{"formula": "Y3Cu3Sb4", "sg": "#220", "case": "O on the Sb site (O_{Sb}), in the growth that favours it most", "xc": "r2SCAN with HSE06 band edges", "formation energy with Fermi level in mid gap [eV]": 4.01}